| crystal | space group | method | result |
|---|---|---|---|
| CoNiSi<sub>2</sub> | Pmc2<sub>1</sub> | r²SCAN | unit-cell volume (Z = 2) 93.41 Å³; volume per atom 11.68 Å³ |
| SnFe<sub>3</sub>Ge<sub>2</sub> | P6/mmm | BEEF-vdW | conventional cell volume 94.14 Å³; number of atoms in the cell 6 |
| PbZn3Hg2S5Se | Cm | PET-MAD-S 1.6 (machine-learned potential) | unit cell volume (24 atoms) 569.6 Å³; volume per atom 23.73 Å³ |
| Al | Pm-3n | PET-MAD-S 1.6 (machine-learned potential) | unit cell volume (8 atoms) 130.8 Å³ |
| Os2Ru2GeSn3 | P1 | GGA-PBEsol | volume of the conventional unit cell 131.0 Å³; number of formula units Z 1 |
| Cs<sub>2</sub>V<sub>2</sub>F<sub>11</sub> | I4/mmm | r2SCAN+U | volume of the unit cell 596.1 Å³; number of formula units Z 2; volume per atom 19.87 Å³ |
| Zr2ON2 | Immm | r²SCAN | unit cell volume 140.1 Å³; number of formula units Z 2; volume per atom 14.01 Å³ |
| BaSrAg2Te2F2 | P4mm | r²SCAN | cell volume V 191.4 Å³; number of formula units Z 1; volume per atom 23.93 Å³ |
| HfTa2N | P4/nmm | HSE | cell volume (8 atoms) 121.1 Å³ |
| dilithium peroxide (LiO) | C2/m | GGA-PBEsol | unit cell volume (8 atoms) 70.46 Å³ |
| La<sub>2</sub>AuNBr<sub>2</sub> | Ibam | r²SCAN | volume of the unit cell 651.8 Å³; number of formula units Z 4 |
| NbNiTe<sub>2</sub> | Pmna | r²SCAN | volume of the unit cell (16 atoms) 381.1 Å³ |
| Ca<sub>2</sub>IrSb<sub>2</sub> | C2/m | r2SCAN+rVV10 | volume of the conventional unit cell 495.8 Å³; number of atoms in the cell 20 |
| Cr<sub>5</sub>Mn | Cmmm | r²SCAN | unit cell volume 160.1 Å³; number of atoms in the cell 12 |
| W4NS | I-4m2 | AM05 | conventional cell volume 163.6 Å³; number of atoms in the cell 12 |
| Mo<sub>3</sub>As | Pm-3n | PET-OMat-S (machine-learned potential) | conventional cell volume 121.7 Å³; number of atoms in the cell 8; volume per atom 15.21 Å³ |
| Ga2InPAs2 | P3m1 | HSE | volume of the unit cell (Z = 2) 285.9 Å³ |
| W<sub>4</sub>Pt<sub>5</sub>Cu | P4/mmm | r²SCAN | cell volume V 149.1 Å³; number of formula units Z 1 |
| Po<sub>3</sub>TeSe<sub>8</sub> | C2 | HSE06+D3(BJ) | unit cell volume 647.9 Å³; number of atoms in the cell 24 |
| Cd<sub>3</sub>HgS<sub>3</sub>Se | Pm | HSE12s | volume of the conventional unit cell 211.0 Å³; number of formula units Z 1; volume per atom 26.37 Å³ |
| ZrHf2S | Cmcm | BEEF-vdW | unit cell volume 307.1 Å³; number of formula units Z 4 |
| ZrTi<sub>7</sub>Si<sub>8</sub> | Pmmm | GGA-PBEsol | unit-cell volume 232.8 Å³; number of atoms in the cell 16 |
| MgHg<sub>2</sub>Te<sub>3</sub> | Imm2 | GGA-PBEsol | unit-cell volume (Z = 2) 409.2 Å³ |
| Cu<sub>3</sub>ZnMn<sub>4</sub>O<sub>12</sub> | Im-3 | r2SCAN+U | cell volume 367.2 Å³; number of atoms in the cell 40 |
| PbNiF<sub>8</sub> | R-3 | r2SCAN+rVV10 | conventional cell volume (hexagonal axes, Z = 3) 341.1 Å³ |
| rock salt lead monosulfide | - | GGA-PBE | volume of the conventional unit cell (Z = 4) 216.1 Å³ |
| magnesium dioxide (MgO<sub>2</sub>) | Cmcm | OFR2 | unit cell volume 120.5 Å³; number of atoms in the cell 12 |
| PbMgF<sub>6</sub> | R-3 | r²SCAN | cell volume V (hexagonal axes) 329.3 Å³; number of atoms in the cell 24 |
| Lu<sub>3</sub>AlO<sub>6</sub> | Cmc2<sub>1</sub> | r²SCAN | cell volume V 495.7 Å³; number of atoms in the cell 40; volume per atom 12.39 Å³ |
| fergusonite yttrium orthoniobate | - | r²SCAN | cell volume (24 atoms) 295.4 Å³ |
| Sc<sub>2</sub>MoAl<sub>3</sub> | R-3m | r²SCAN | volume of the conventional unit cell (hexagonal axes, 18 atoms) 325.6 Å³ |
| V<sub>2</sub>CuAl | P4/mmm | revTPSS | unit-cell volume (Z = 1) 51.71 Å³ |